* Pt5Ag in P4/mmm: DFT-r2SCAN cell volume (Z = 1) 93.48 Å³
* Cr₂VWO₈ (chromium vanadium tungsten oxide) in Immm: PBE+U cell volume 253.7 Å³, number of formula units Z 2
* Ca₂RuNi₂ intermetallic in Immm: DFT-r2SCAN cell volume (Z = 2) 185.3 Å³
* Ca₄SnGeP₄ in Cm: HSEsol cell volume (20 atoms) 457.1 Å³
* InGaAlP₃ (indium gallium aluminum phosphide) in P3m1: DFT-PBEsol cell volume (Z = 1) 131.5 Å³
* α-stannous oxide in P4/nmm: DFT-r2SCAN cell volume 71.60 Å³, number of atoms in the cell 4
* MgTeSe4 in P2/c: vdW-DF2 cell volume 363.9 Å³, number of formula units Z 2
* LiZnSiPN₄ in I-4: DFT-r2SCAN cell volume (Z = 2) 155.7 Å³
* In3AlSb4 in Pm: revPBE0 cell volume (8 atoms) 271.7 Å³, volume per atom 33.97 Å³
* V₂Al₂Zn intermetallic in P-1: HISS (remark: doubtful: it relaxed to a cell whose proportions differ from the given one's by over 8%) cell volume (5 atoms) 70.55 Å³
* YbMn₂As₂ (ytterbium manganese arsenide) in P-3m1: DFT-r2SCAN cell volume (Z = 1) 103.5 Å³
* CaSb2O4 in I4/mmm: DFT-r2SCAN cell volume 211.7 Å³, number of atoms in the cell 14